Computed values

Compound  Symmetry  Functional  Result
LaNiF7  #14  r2SCAN+U  F 2p electron count per atom (filled states) 5.5; centroid of the occupied F 2p PDOS (E_VBM = 0) -1.52 eV
PbSi3O8  #154  r²SCAN  bulk modulus B 35 GPa
La2Rh3CuP4  #115  r²SCAN  reflectivity at 450 nm 38 %; reflectivity at 550 nm 36 %; reflectivity at 633 nm 43 %; reflectivity at 650 nm 45 %
TiGeMoO6  P-31c  r2SCAN+U  energy above the ground-state hull 80 meV/atom; ρ 5.56 g/cm^3
TlYPuCl6  #163  r2SCAN+U  Tl 6s electron count per atom (filled states) 1.9; centroid of the occupied Tl 6s PDOS (E_VBM = 0) -6.62 eV; Tl 6p electron count per atom (filled states) 0.5; centroid of the occupied Tl 6p PDOS (E_VBM = 0) -5.98 eV; Y 4d electron count per atom (filled states) 1.3; centroid of the occupied Y 4d PDOS (E_VBM = 0) -6.07 eV
Yb2CrH6  #225  HSE  theoretical VBM–CBM gap 1.11 eV
Fe2PdAl2B2  #65  r²SCAN  C44 121 GPa; C55 132 GPa; C66 120 GPa
LaAuTe2  #57  r2SCAN + spin-orbit coupling  spin-splitting energy ΔE (VB) 0.00 meV; valence-band spin-splitting constant 0.00 eV Å; conduction band spin-splitting energy 0.00 meV; conduction band spin splitting parameter α_c 0.00 eV Å
CuFeV2O7  #5  r2SCAN+U  magnetic moment 0.00 Bohr magnetons per atom
TiSiAs  P4/nmm  GGA-PBEsol  ρ 5.44 g/cm^3; energy relative to competing phases -23 meV/atom; N(E_F) 0.37 per eV per atom
Hf2Se5  #11  r2SCAN+rVV10  V/N 24.5 Å3/atom
AgAu4In  #12  r²SCAN  CIE 1976 lightness 89; CIELAB a* -1; b* coordinate in CIELAB colour space 12; CIE 1976 a,b chroma 12